Simulation summary

When Li2Rb2STe3Zn2 [C2] is calculated with HSE, the unit cell volume (20 atoms) is 569.8 Å³ and the volume per atom is 28.49 Å³.
We ran r²SCAN+rVV10 on BrFYb [P4/nmm] and found that its unit cell volume (6 atoms) is 115.6 Å³ and its volume per atom is 19.26 Å³.
When Br2GeI2Sn [R3m] is calculated with LDA, the unit cell volume (hexagonal axes, 18 atoms) is 579.4 Å³.
We ran MACE-MPA-0 (machine-learned potential) on AlO6SiTa [P42nm] and found that its unit cell volume (Z = 2) is 173.9 Å³.
We ran r²SCAN on Pb2SSe [Pmn21] and found that its unit cell volume is 225.8 Å³ and its number of formula units Z is 2.
When MoTa3 [P21/m] is calculated with r²SCAN, the unit cell volume (Z = 2) is 138.8 Å³.
We ran MACE-MPA-0 (machine-learned potential) on N3NbTa2 [P-62m] and found that its unit cell volume is 67.25 Å³ and its number of atoms in the cell is 6.
When Hf2RuZn [Fm-3m] is calculated with GGA-PBEsol, the unit cell volume is 273.2 Å³ and the number of atoms in the cell is 16.
We ran r²SCAN on MoRuTi2 [Fm-3m] and found that its unit cell volume is 239.5 Å³, its number of formula units Z is 4 and its volume per atom is 14.97 Å³.
When NbO4Tl [P2/c] is calculated with r²SCAN, the unit cell volume (Z = 2) is 154.0 Å³ and the volume per atom is 12.83 Å³.
When Ca3Ga7Pd2 [R-3m] is calculated with r²SCAN, the unit cell volume (hexagonal axes, 36 atoms) is 685.1 Å³.
When Fe3Ge [Pm-3m] is calculated with r²SCAN, the unit cell volume is 49.16 Å³ and the number of formula units Z is 1.
We ran r²SCAN on Ag2Al6CuNi [Amm2] and found that its unit cell volume is 297.8 Å³ and its number of formula units Z is 2.
When Ba3La4O9 [Cc] is calculated with r²SCAN, the unit cell volume is 1133 Å³ and the number of formula units Z is 4.
When Al2Ba3O9W [P-3m1] is calculated with r²SCAN, the unit cell volume (Z = 1) is 186.0 Å³.
When CoOSc2 [R-3m] is calculated with BEEF-vdW, the unit cell volume (hexagonal axes) is 167.0 Å³ and the number of formula units Z is 3.
We ran r²SCAN on rock-salt VC [Fm-3m] and found that its unit cell volume is 71.38 Å³ and its number of atoms in the cell is 8.
When Nb3S7TeW [Pm] is calculated with rev-vdW-DF2, the unit cell volume is 239.9 Å³, the number of formula units Z is 1 and the volume per atom is 19.99 Å³.
We ran SevenNet-l3i5 (machine-learned potential) on chalcopyrite CdGeAs2 [I-42d] and found that its unit cell volume is 422.1 Å³ and its number of formula units Z is 4.
We ran GGA-PBEsol on CoHfSi [Pnma] and found that its unit cell volume is 168.5 Å³, its number of formula units Z is 4 and its volume per atom is 14.04 Å³.
We ran SevenNet-0 (machine-learned potential) on GaInO3 [Cm] and found that its unit cell volume is 255.0 Å³ and its number of atoms in the cell is 20.
When GeSSe [P3m1] is calculated with LDA, the unit cell volume (Z = 2) is 120.2 Å³.
When Al2Ti [P63/mmc] is calculated with PET-OMAD-S (machine-learned potential), the unit cell volume (12 atoms) is 187.7 Å³.
When AgBrCSr2 [P4/mmm] is calculated with GGA-PBE, the unit cell volume is 128.8 Å³, the number of atoms in the cell is 5 and the volume per atom is 25.75 Å³.